CaMg6VO8 in P4/mmm by r2SCAN+U -> vibrational contribution to the entropy at 50 K 3 J/(mol K), vibrational contribution to the entropy at 100 K 32 J/(mol K), vibrational contribution to the entropy at 200 K 141 J/(mol K), vibrational contribution to the entropy at 298 K 250 J/(mol K), vibrational contribution to the entropy at 600 K 491 J/(mol K), vibrational contribution to the entropy at 1000 K 685 J/(mol K)